| compound | symmetry | system | functional | average volume per atom [Å3/atom] |
|---|---|---|---|---|
| Nb3VSe10 | Pm | +1% biaxial strain in the (001) plane | BEEF-vdW | 28.6 |